DyCl₃(001) [Cmcm] on MgTi₂O₅(023) [Cmcm] by r2SCAN+rVV10 → work per unit area to separate the interface into two free surfaces 0.455 J/m^2, shortest distance across the interface 2.36 angstrom, interface dipole 1.16 eV